Simulation summary

Compound; Symmetry; System; Functional; Result; observed
PbCu(HF2)F4; P-1; -; r2SCAN meta-GGA; effective mass of electrons 1.90 m_0; -
Ru3Ga2Al intermetallic; -; (010) film, ≈13-Å-thick layer, film plane {110} in the underlying cubic frame; WC; WF 4.6 eV; -
MgRu8Ga23 intermetallic; C2/m; -; r2SCAN meta-GGA; "elastic shear modulus 60 GPa; Young's modulus of elasticity 154 GPa"; -
ottemannite (Sn2S3); -; uniaxially strained by +1.5% along [010], zero transverse strain; PBEsol0; lowest zone-center optical phonon frequency (negative if imaginary) 29.48 cm⁻¹; -
calcium manganese oxide (CaMnO3); I4/mmm; -; r²SCAN+U; "average Bader volume of Ca 11.0 Å³; average Bader volume of Mn 6.4 Å³; average Bader volume of O 11.4 Å³"; -
yttrium scandium indium nitride (YScIn2N4); P4mm; ε_biax = -2% in the (001) plane; DFT (PBEsol); volume per atom 12 Å³ per atom; -
Cr3Ni12Al intermetallic; P4/mmm; -; r2SCAN meta-GGA; net magnetic moment μ 0.4 μ_B/atom; -
tin sulfide (SnS2); P2_1/c; -; rev-vdW-DF2; "crystallographic density Dx 3.72 g/cc; formation energy with respect to competing phases 117 meV per atom"; SnS2 (P-3m1): density 4.5 g/cm³ (288 to 298 K)